Simulation summary

Ni3Sb2PCl (space group C2) by DFT-PBEsol => unit-cell volume 462.9 Å³, number of atoms in the cell 28